## cubic Cu₃TaTe₄ (space group No. 215), interstitial Ta, at the chemical potential limit most favorable to the defect
r2SCAN+rVV10 with HSE06 band edges results
formation energy (charge +3, Fermi level at VBM): 1.22 eV
formation energy (charge +2, Fermi level at VBM): 1.27 eV
formation energy (charge +1, Fermi level at VBM): 1.76 eV
formation energy (charge 0, Fermi level at VBM): 2.90 eV
formation energy (charge -1, Fermi level at VBM): 4.37 eV